monoclinic Cu₂MoO₄(SeO₃) in P2₁/c | r2SCAN+U+rVV10 | energy above the convex hull: 19 meV atom⁻¹ | mass density: 4.69 g/cc; vs expt.: density 4.607 g/cm³ (calculated from unit cell, X-ray)
monoclinic Rb₄Pb₉ in P2₁/m | DFT-r2SCAN | energy above the convex hull: 0.0 meV atom⁻¹ | cohesive energy: 2.46 eV per atom | mass density: 6.63 g/cc | ΔHf (incl. SOC): -0.322 eV per atom
orthorhombic KGdCoO₃ in Cmcm | r2SCAN+U | energy above the convex hull: 111 meV atom⁻¹ | mass density: 5.04 g/cc
rhombohedral SrMn₃(CO₃)₄ in R32 | r2SCAN+U | energy above the convex hull: 20 meV atom⁻¹ | mass density: 3.59 g/cc
monoclinic Li₃Pb₂PaS₆ in C2/m | DFT-r2SCAN | energy above the convex hull: 15 meV atom⁻¹ | cohesive energy: 4.21 eV per atom | mass density: 5.24 g/cc | ΔHf (incl. SOC): -1.298 eV per atom
monoclinic Co₂V₂O₇ in C2/m | r2SCAN+U | energy above the convex hull: 31 meV atom⁻¹ | mass density: 4.17 g/cc
monoclinic TlCrGeS₃ in P2₁/m | DFT-r2SCAN | energy above the convex hull: 29 meV atom⁻¹ | cohesive energy: 3.73 eV per atom | mass density: 5.17 g/cc | ΔHf (incl. SOC): -0.648 eV per atom
ZnZrO3 in R-3c | DFT-r2SCAN | energy above the convex hull: 98 meV atom⁻¹ | cohesive energy: 5.94 eV per atom | mass density: 5.65 g/cc